Compound; Space group; Method; Conventional cell volume (Z = 4) [Å³]
Ga2Hf3N; P4_132; DFT-r2SCAN; 379.4